Calculated properties

Calculations on full-Heusler Ru2TiSi with HSE06+SOC yield a thermopower S (undoped, T = 600 K) of 152 μV K⁻¹ and a thermopower S (undoped, T = 900 K) of 128 μV K⁻¹. Calculations on holes in NbP2 (C2/m) with HSE06+SOC yield a S (600 K, doping 1e+18 cm⁻³) of 19 μV K⁻¹, a S (600 K, doping 1e+19 cm⁻³) of 24 μV K⁻¹, a S (600 K, doping 1e+20 cm⁻³) of 58 μV K⁻¹ and a S (600 K, doping 1e+21 cm⁻³) of 56 μV K⁻¹. Calculations on La4BiSb2As (#10) with r2SCAN+rVV10 yield a plasma frequency ωp of 0.82 eV, an rms Fermi velocity ⟨v_F²⟩^(1/2) of 3.61 ×10⁵ m/s, a ρλ of 284 ×10⁻¹⁶ Ω m², a smallest principal plasma frequency of 0.76 eV, a ħω_p (max) of 0.91 eV and a resistivity–mean free path product along the best axis of 238 ×10⁻¹⁶ Ω m². With DFT (r2SCAN), we obtain for In (#69) an interband ε2 at 0.5 eV of 91, an interband ε2 at 0.75 eV of 66, an interband ε2 at 1 eV of 31, an interband ε2 at 1.25 eV of 22, an interband ε2 at 1.5 eV of 17 and an interband ε2 at 2 eV of 16. Calculations on a samarium substitutional on germanium in high-temperature GeS2 (4e (0.17, 0.69, 0.78)) with r2SCAN+rVV10 with HSE06 band edges yield a number of unpaired non-4f electrons (q = +3) of 0.00, a number of unpaired non-4f electrons (q = +1) of 0.00, a number of unpaired non-4f electrons (q = 0) of 1 and a number of unpaired non-4f electrons (q = -1) of 0.00. With DFT (r2SCAN), we obtain for Ca2YBiO6 (#146) a constant-volume specific heat capacity at 298 K of 0.428 kJ/(kg K). Calculations on substitutional Ta on the In site (Ta_In) in amorphous InGaZnO4 (site-averaged, EF at the VBM, referenced to bcc Ta and tetragonal In) with DFT (r2SCAN) (remark: the same calculation in HSE06 failed its lab check; a learned potential made the glass) yield an E_form for charge state +2 of -6.89 eV and an E_form for charge state 0 of -2.69 eV. With DFT-LDA, we obtain for Ga4Al2P3As3 (#6) (remark: doubtful) an electron band mass of 0.16 m_e. Calculations on Co3Al (#225) with DFT (PBEsol) yield a volumetric mass density of 7.651 g/cm3, an average nearest-neighbor distance ⟨dNN⟩ of 2.431 Å, a unit-cell parameter a of 5.614 Å and a mean separation ⟨d⟩ between aluminum and its 12 closest neighbors of 2.556 Å. Calculations on a (210) slab of In3GaP4 (#215) (P-terminated, with 2 In beneath and, on the other side, P-terminated, with InGa beneath) with DFT (r2SCAN) yield an average surface energy of 0.96 J/m² and an isotropic part of the mean tensile surface stress of 1.9 N/m. Calculations on NaGa(SO4)2 (C2/m) with r2SCAN shifted to the HSE06 gap yield a static refractive index n(0) of 1.61, an electronic dielectric constant of 2.58, a refractive index at a wavelength of 589 nm of 1.62, a long-wavelength Δn of 0.024, a birefringence Δn at 589 nm of 0.026 and a constringence of 78. Calculations on Zr3TiAs2 (#71) with DFT (r2SCAN) yield a Zr 4d PDOS per atom integrated over occupied states of 3.2, a mean energy of the filled zirconium 4d states measured from the Fermi level of -2.21 eV, a Ti 3d PDOS per atom integrated over occupied states of 3.0, a mean energy of the filled titanium 3d states measured from the Fermi level of -1.57 eV, an As 4s PDOS per atom integrated over occupied states of 1.5 and a mean energy of the filled arsenic 4s states measured from the Fermi level of -12.07 eV. With DFT-LDA, we obtain for GaAl2N3 (#164) (+3.6% shear, axes [0001] and [1-100]) a strain energy per atom of 6.499 meV atom⁻¹ and a shear stress τ of 6.800 GPa. With DFT (r2SCAN), we obtain for Au2SbSe (#8) a lightness in the CIE L*a*b* color space of 72, a colour parameter a* of -1, a yellowness (b*) of -2 and a C*ab of 2. With DFT (PBEsol), we obtain for ScVO4 (#13) a lowest ω_opt(Γ) (< 0 if imaginary) of 90.98 cm⁻¹, a mean high-frequency relative permittivity of 6.786 and a directionally averaged long-wavelength refractive index of 2.605. Calculations on tI16-B2CO (2.5 GPa) with DFT (r2SCAN) yield a unit-cell parameter a of 3.696 Å, a c-axis lattice parameter of 7.451 Å, a volumetric mass density of 3.238 g/cm3, an average nearest-neighbor distance ⟨dNN⟩ of 1.584 Å, a shortest center-to-vertex distance in the O coordination polyhedron of 1.650 Å and a maximum first-shell O–neighbour separation r_max of 1.650 Å.